First-principles data

According to HSE06 + SOC, n-type conduction in HgZnSe2 (space group P-4m2) has a maximum power factor per unit relaxation time (PF/τ) at 300 K of 1.1 ×10¹⁰ W/(m K² s), a maximum power factor per unit relaxation time (PF/τ) at 600 K of 2.9 ×10¹⁰ W/(m K² s) and a maximum power factor per unit relaxation time (PF/τ) at 900 K of 5.3 ×10¹⁰ W/(m K² s).

According to HSE, n-type conduction in RbHoS2 (space group R-3m) has a maximum power factor per unit relaxation time (PF/τ) at 300 K of 12 ×10¹⁰ W/(m K² s), a maximum power factor per unit relaxation time (PF/τ) at 600 K of 33 ×10¹⁰ W/(m K² s) and a maximum power factor per unit relaxation time (PF/τ) at 900 K of 60 ×10¹⁰ W/(m K² s).

At the HSE06 + SOC level, n-type conduction in Sr4ZrTi3O12 (space group Pmmm) shows a maximum power factor per unit relaxation time (PF/τ) at 300 K of 17 ×10¹⁰ W/(m K² s), a maximum power factor per unit relaxation time (PF/τ) at 600 K of 44 ×10¹⁰ W/(m K² s) and a maximum power factor per unit relaxation time (PF/τ) at 900 K of 65 ×10¹⁰ W/(m K² s).

According to r2SCAN + SOC, n-type conduction in Cu2HgSnTeSe3 (space group Cm) (remark: The undoped crystal's own electrons and holes change the coefficient by 10 μV/K or more up to 10¹⁹ per cm³ at 300 K, up to 10¹⁹ at 600 K and up to 10²⁰ at 900 K, and the second set's often at heavier doping and lower temperature too. Those values hang on the overlap, and on giving electrons and holes the same relaxation time. r2SCAN can close a real gap) has a maximum power factor per unit relaxation time (PF/τ) at 300 K of 2.7 ×10¹⁰ W/(m K² s), a maximum power factor per unit relaxation time (PF/τ) at 600 K of 9.8 ×10¹⁰ W/(m K² s) and a maximum power factor per unit relaxation time (PF/τ) at 900 K of 19 ×10¹⁰ W/(m K² s).

At the r2SCAN + SOC level, hole transport in In3AlN4 (space group Cm) (remark: The undoped crystal's own electrons and holes change the coefficient by 10 μV/K or more up to 10¹⁹ per cm³ at 900 K, and the second set's often at heavier doping and lower temperature too. Those values, of which some even have their sign reversed, hang on the gap, and on giving electrons and holes the same relaxation time. r2SCAN usually makes a gap too narrow. HSE06 gives these bands a gap of 1.42 eV) shows a maximum power factor per unit relaxation time (PF/τ) at 300 K of 12 ×10¹⁰ W/(m K² s), a maximum power factor per unit relaxation time (PF/τ) at 600 K of 35 ×10¹⁰ W/(m K² s) and a maximum power factor per unit relaxation time (PF/τ) at 900 K of 56 ×10¹⁰ W/(m K² s).

At the r2SCAN + SOC level, n-type conduction in SrCaSi (space group Pnma) (remark: The undoped crystal's own electrons and holes change the coefficient by 10 μV/K or more up to 10¹⁹ per cm³ at 900 K, and the second set's often at heavier doping and lower temperature too. Those values hang on the gap, and on giving electrons and holes the same relaxation time. r2SCAN usually makes a gap too narrow) shows a peak thermoelectric power factor per relaxation time at 300 K for a thermopower magnitude of 100 μV/K or more of 3.2 ×10¹⁰ W/(m K² s) and a peak thermoelectric power factor per relaxation time at 600 K for a thermopower magnitude of 100 μV/K or more of 11 ×10¹⁰ W/(m K² s).

According to r2SCAN + SOC, electrons in ZnGeSe2 (space group P3m1) has a peak thermoelectric power factor per relaxation time at 300 K for a thermopower magnitude of 100 μV/K or more of 13 ×10¹⁰ W/(m K² s).

At the r2SCAN + SOC level, n-type conduction in beta-zinc tetraborate shows a peak thermoelectric power factor per relaxation time at 900 K for a thermopower magnitude of 100 μV/K or more of 18 ×10¹⁰ W/(m K² s).

At the r2SCAN + SOC level, hole transport in Cu2HgSiS4 (space group I-42m) (remark: The undoped crystal's own electrons and holes change the coefficient by 10 μV/K or more up to 10¹⁸ per cm³ at 600 K and up to 10¹⁹ at 900 K, and the second set's often at heavier doping and lower temperature too. Those values, of which some even have their sign reversed, hang on the gap, and on giving electrons and holes the same relaxation time. r2SCAN usually makes a gap too narrow. HSE06 gives these bands a gap of 1.56 eV) shows a maximum power factor per unit relaxation time (PF/τ) at 300 K of 26 ×10¹⁰ W/(m K² s), a maximum power factor per unit relaxation time (PF/τ) at 600 K of 64 ×10¹⁰ W/(m K² s) and a maximum power factor per unit relaxation time (PF/τ) at 900 K of 81 ×10¹⁰ W/(m K² s).

At the r2SCAN + SOC level, holes in CaB2C2 (space group I4/mcm) (remark: The undoped crystal's own electrons and holes change the coefficient by 10 μV/K or more up to 10¹⁸ per cm³ at 600 K and up to 10¹⁹ at 900 K, and the second set's often at heavier doping and lower temperature too. Those values hang on the gap, and on giving electrons and holes the same relaxation time. r2SCAN usually makes a gap too narrow. HSE06 gives these bands a gap of 0.98 eV) shows a maximum power factor per unit relaxation time (PF/τ) at 300 K of 21 ×10¹⁰ W/(m K² s), a maximum power factor per unit relaxation time (PF/τ) at 600 K of 78 ×10¹⁰ W/(m K² s) and a maximum power factor per unit relaxation time (PF/τ) at 900 K of 140 ×10¹⁰ W/(m K² s).

According to r2SCAN + SOC, n-type conduction in La3RhO6 (space group R-3) (remark: The electrons are so heavy that they may hop rather than move in bands, which the calculation assumes) has a maximum power factor per unit relaxation time (PF/τ) at 300 K of 7.1 ×10¹⁰ W/(m K² s), a maximum power factor per unit relaxation time (PF/τ) at 600 K of 6.2 ×10¹⁰ W/(m K² s) and a maximum power factor per unit relaxation time (PF/τ) at 900 K of 4.9 ×10¹⁰ W/(m K² s).

At the HSE06 + SOC level, electrons in BaIn2O4 (space group Pnma) shows a maximum power factor per unit relaxation time (PF/τ) at 300 K of 2.2 ×10¹⁰ W/(m K² s), a maximum power factor per unit relaxation time (PF/τ) at 600 K of 6.2 ×10¹⁰ W/(m K² s) and a maximum power factor per unit relaxation time (PF/τ) at 900 K of 12 ×10¹⁰ W/(m K² s).

At the HSE06 + SOC level, n-type conduction in Lu(OH)2Cl (space group P21/m) shows a maximum power factor per unit relaxation time (PF/τ) at 300 K of 4.2 ×10¹⁰ W/(m K² s), a maximum power factor per unit relaxation time (PF/τ) at 600 K of 12 ×10¹⁰ W/(m K² s) and a maximum power factor per unit relaxation time (PF/τ) at 900 K of 23 ×10¹⁰ W/(m K² s).

At the HSE06 + SOC level, holes in GeAs2O7 (space group P-1) (remark: The holes are so heavy that they may hop rather than move in bands, which the calculation assumes) shows a maximum power factor per unit relaxation time (PF/τ) at 300 K of 7.3 ×10¹⁰ W/(m K² s), a maximum power factor per unit relaxation time (PF/τ) at 600 K of 13 ×10¹⁰ W/(m K² s) and a maximum power factor per unit relaxation time (PF/τ) at 900 K of 14 ×10¹⁰ W/(m K² s).

At the HSE06 + SOC level, n-type conduction in SrInAsO (space group P63mc) shows a peak thermoelectric power factor per relaxation time at 600 K for a thermopower magnitude of 100 μV/K or more of 4.7 ×10¹⁰ W/(m K² s) and a peak thermoelectric power factor per relaxation time at 900 K for a thermopower magnitude of 100 μV/K or more of 10 ×10¹⁰ W/(m K² s).

According to HSE06 + SOC, electrons in MgCdTe2 (space group Pmc21) has a maximum power factor per unit relaxation time (PF/τ) at 300 K of 1.6 ×10¹⁰ W/(m K² s), a maximum power factor per unit relaxation time (PF/τ) at 600 K of 4.3 ×10¹⁰ W/(m K² s) and a maximum power factor per unit relaxation time (PF/τ) at 900 K of 14 ×10¹⁰ W/(m K² s).

At the r2SCAN + SOC level, n-type conduction in orthorhombic sodium tantalum oxide (space group Pnma) shows a peak thermoelectric power factor per relaxation time at 300 K for a thermopower magnitude of 100 μV/K or more of 22 ×10¹⁰ W/(m K² s).

At the HSE06 + SOC level, hole transport in BaSrCu2Se2F2 (space group P4mm) shows a peak thermoelectric power factor per relaxation time at 300 K for a thermopower magnitude of 100 μV/K or more of 6.9 ×10¹⁰ W/(m K² s).

At the r2SCAN + SOC level, hole transport in TeSO5 (space group P-1) (remark: The holes are so heavy that they may hop rather than move in bands, which the calculation assumes) shows a maximum power factor per unit relaxation time (PF/τ) at 300 K of 2.4 ×10¹⁰ W/(m K² s), a maximum power factor per unit relaxation time (PF/τ) at 600 K of 2.5 ×10¹⁰ W/(m K² s) and a maximum power factor per unit relaxation time (PF/τ) at 900 K of 2.8 ×10¹⁰ W/(m K² s).

At the HSE06 + SOC level, hole transport in ScAl7N8 (space group Cm) shows a maximum power factor per unit relaxation time (PF/τ) at 300 K of 14 ×10¹⁰ W/(m K² s), a maximum power factor per unit relaxation time (PF/τ) at 600 K of 22 ×10¹⁰ W/(m K² s) and a maximum power factor per unit relaxation time (PF/τ) at 900 K of 25 ×10¹⁰ W/(m K² s).

At the r2SCAN + SOC level, electrons in Ag3Rh(PO4)2 (space group C2/m) shows a maximum power factor per unit relaxation time (PF/τ) at 300 K of 19 ×10¹⁰ W/(m K² s), a maximum power factor per unit relaxation time (PF/τ) at 600 K of 36 ×10¹⁰ W/(m K² s) and a maximum power factor per unit relaxation time (PF/τ) at 900 K of 43 ×10¹⁰ W/(m K² s).

At the HSE06 + SOC level, holes in InGa3N4 (space group Cm) shows a peak thermoelectric power factor per relaxation time at 300 K for a thermopower magnitude of 100 μV/K or more of 8.7 ×10¹⁰ W/(m K² s).

At the HSE06 + SOC level, hole transport in C16H8Cl2Cu2N4O2 (space group P-1) (remark: The holes are so heavy that they may hop rather than move in bands, which the calculation assumes) shows a maximum power factor per unit relaxation time (PF/τ) at 300 K of 6.0 ×10¹⁰ W/(m K² s), a maximum power factor per unit relaxation time (PF/τ) at 600 K of 12 ×10¹⁰ W/(m K² s) and a maximum power factor per unit relaxation time (PF/τ) at 900 K of 15 ×10¹⁰ W/(m K² s).

At the r2SCAN + SOC level, n-type conduction in Sr2MgAsP (space group Cmc21) shows a maximum power factor per unit relaxation time (PF/τ) at 300 K of 6.0 ×10¹⁰ W/(m K² s), a maximum power factor per unit relaxation time (PF/τ) at 600 K of 19 ×10¹⁰ W/(m K² s) and a maximum power factor per unit relaxation time (PF/τ) at 900 K of 35 ×10¹⁰ W/(m K² s).